First-principles data

With DFT (r2SCAN), we obtain for cubic LuBe13 (Fm-3c) an unscreened intraband plasma energy of 4.27 eV, a lowest plasmon excitation energy of 18.24 eV, a solar-weighted absorptance of an optically thick sample of 45 %, a VLT (10 nm film) of 27 % and an average interband ε₂ between 800 and 2500 nm of 18.

Calculations on orthorhombic Sr4Ni (Cmce) with r²SCAN+rVV10 yield an unscreened intraband plasma energy of 1.89 eV, a smallest principal value of unscreened ħω_p of 1.72 eV, a lowest plasmon excitation energy of 5.05 eV, a localized surface plasmon resonance quality factor −ε1/ε2 at 633 nm of 0.88, a solar-weighted absorptance of an optically thick sample of 35 % and a VLT (10 nm film) of 47 %.

Calculations on orthorhombic Sr3Ir8B6 (Fmmm) with DFT (r2SCAN) yield an unscreened intraband plasma energy of 3.19 eV, a smallest principal value of unscreened ħω_p of 2.47 eV, a lowest plasmon excitation energy of 15.09 eV, a solar-weighted absorptance of an optically thick sample of 51 %, a VLT (10 nm film) of 27 % and a hyperbolic bandwidth of 0.00 eV.

With DFT (r2SCAN), we obtain for trigonal Ba3Pt2Ag2Zn4 (P-3m1) an unscreened intraband plasma energy of 3.84 eV, a smallest principal value of unscreened ħω_p of 2.67 eV, a lowest plasmon excitation energy of 6.80 eV, a localized surface plasmon resonance quality factor −ε1/ε2 at 633 nm of 0.30, a solar-weighted absorptance of an optically thick sample of 42 % and a VLT (10 nm film) of 33 %.

Calculations on tetragonal LaIr2Sn2 (P4/nmm) with DFT (r2SCAN) yield an unscreened intraband plasma energy of 3.68 eV, a smallest principal value of unscreened ħω_p of 2.16 eV, a lowest plasmon excitation energy of 14.33 eV, a solar-weighted absorptance of an optically thick sample of 45 %, a VLT (10 nm film) of 29 % and a hyperbolic bandwidth of 0.02 eV.

With DFT (r2SCAN), we obtain for orthorhombic Sc5PtAu2 (Pbam) an unscreened intraband plasma energy of 2.18 eV, a smallest principal value of unscreened ħω_p of 1.37 eV, a lowest plasmon excitation energy of 12.47 eV, a localized surface plasmon resonance quality factor −ε1/ε2 at 633 nm of 0.08, a solar-weighted absorptance of an optically thick sample of 47 % and a VLT (10 nm film) of 33 %.

Calculations on hexagonal YV2B6 (P6/mmm) with DFT (r2SCAN) yield an unscreened intraband plasma energy of 3.45 eV, a smallest principal value of unscreened ħω_p of 3.32 eV, a lowest plasmon excitation energy of 8.65 eV, a solar-weighted absorptance of an optically thick sample of 49 %, a VLT (10 nm film) of 24 % and a hyperbolic bandwidth of 0.00 eV.

With DFT (r2SCAN), we obtain for orthorhombic NbV2Si (Cmcm) an unscreened intraband plasma energy of 3.38 eV, a smallest principal value of unscreened ħω_p of 3.29 eV, a lowest plasmon excitation energy of 20.36 eV, a solar-weighted absorptance of an optically thick sample of 43 %, a VLT (10 nm film) of 19 % and a hyperbolic bandwidth of 0.00 eV.